crystal, space group, functional, result
AlSb2Te2Cl4, P-1, r²SCAN+rVV10, conventional cell volume 2203 Å³; number of atoms in the cell 72; volume per atom 30.60 Å³
BaAsTe₂F, "C2/m, monoclinic", HSE06+D3(BJ), cell volume V 550.9 Å³; number of formula units Z 4; volume per atom 27.55 Å³